Calculated properties

Q: What does derived from first-order quasi-harmonic phonons in HSE06 (with r²SCAN's k-mesh correction) give for monoclinic Y2Sc4Si6O21 (C2/m)?
A: The relaxation strength for thermoelastic damping at 300 K from HSE06 is 1.43 parts per thousand.